Calculated properties

monoclinic As3SbSe6 [P2_1/m] / r2SCAN+D3(BJ) / volume of the conventional unit cell (Z = 2) 509.9 Å³
TaTeI3 [C2/m] / r2SCAN+D4 / cell volume (20 atoms) 721.0 Å³
monoclinic S [C2/m] / DFT-PBE / unit-cell volume 111.8 Å³ / number of atoms in the cell 6
orthorhombic Cl2O2W [Pmc2_1] / r2SCAN+D4 / cell volume V (10 atoms) 237.3 Å³
monoclinic In4S5Se [C2] / DFT-PBE / unit cell volume (20 atoms) 468.2 Å³
monoclinic Co4GeSi3 [P2_1] / DFT-r2SCAN / volume of the conventional unit cell 174.0 Å³ / number of formula units Z 2
HfN [P-6m2] / PET-OMat-S (machine-learned potential) / unit cell volume (Z = 1) 23.98 Å³
rhombohedral O15Sr5Ti4Zr [R-3m] / r2SCAN+rVV10 / unit cell volume (hexagonal axes) 921.0 Å³ / number of formula units Z 3 / volume per atom 12.28 Å³
tetragonal Ag2AlCa3 [P4/mmm] / DFT-PBEsol / volume of the unit cell 146.2 Å³ / number of atoms in the cell 6
cubic B6Ce [Pm-3m] / DFT-r2SCAN / unit cell volume (Z = 1) 70.28 Å³
trigonal Ga3N7PSc5 [P3m1] / SevenNet-0 (machine-learned potential) / volume of the conventional unit cell (16 atoms) 230.5 Å³
orthorhombic MoNb11 [Cmmm] / DFT-r2SCAN / unit cell volume 426.5 Å³ / number of atoms in the cell 24 / volume per atom 17.77 Å³
monoclinic Cl6MgV2 [C2/m] / optPBE-vdW (remark: not the ground state) / conventional cell volume (Z = 2) 401.6 Å³
tetragonal F6KNi2Rb [P4/mmm] / PBE+U / conventional cell volume 137.3 Å³ / number of atoms in the cell 10
Lu2WRu6Sn3 [Immm] / DFT-r2SCAN / cell volume 397.4 Å³ / number of formula units Z 2
monoclinic GeSe6Y2Zr [P2/c] / r2SCAN+rVV10 / unit cell volume 1098 Å³ / number of formula units Z 4 / volume per atom 27.45 Å³
rhombohedral Bi2Ga5PSb2 [R3m] / DFT-PBEsol / unit cell volume (hexagonal axes, 30 atoms) 839.7 Å³
cubic BaNi2O6Sr [Fm-3m] / DFT-PBEsol (remark: doubtful) / volume of the unit cell 449.1 Å³ / number of atoms in the cell 40
orthorhombic As2Te3 [Pnma] / r2SCAN+D4 / unit cell volume (Z = 4) 665.6 Å³
orthorhombic Au2Mg3Sn3 [Imm2] / DFT-r2SCAN / cell volume V 376.5 Å³ / number of atoms in the cell 16
monoclinic Al5Fe6Ge [P2/m] / DFT-r2SCAN / volume of the conventional unit cell (12 atoms) 154.1 Å³ / volume per atom 12.84 Å³
monoclinic Cl4InMgTl [Cm] / DFT-r2SCAN / cell volume (14 atoms) 378.4 Å³
tetragonal Ir2LuTi2 [I4/mmm] / DFT-r2SCAN / cell volume V 188.5 Å³ / number of atoms in the cell 10 / volume per atom 18.85 Å³
monoclinic HfSnTe8W2 [C2/m] / DFT-PBE / unit cell volume (24 atoms) 735.5 Å³